Calculated properties

When rhombohedral In$_{4}$NAs$_{3}$ (space group No. 160) ((0001) plane strained biaxially by -2.4%) is calculated with r²SCAN, the lowest zone-centre optic mode frequency (negative when imaginary) is 33.29 1/cm. We ran LDA on triclinic C$_{6}$H$_{22}$Br$_{4}$N$_{2}$Sn (space group No. 2) (pressurized to 2 GPa) and found that its calculated VBM–CBM gap is 3.98 eV. We ran r²SCAN+rVV10 on Pm-3m SrZrO3(100) on Cmcm Sr3Sn2O7(100) and found that its ideal work of separation (W$_{sep}$) is 2.83 J/m^2, its shortest interatomic distance across the interface is 2.09 Å and its interface dipole (ID) is 1.05 eV. When trigonal VRuGe (space group No. 164) is calculated with r²SCAN, the real part of the dielectric constant at a wavelength of 633 nm is 6.8 and the dielectric loss factor ε″ at 633 nm wavelength is 26.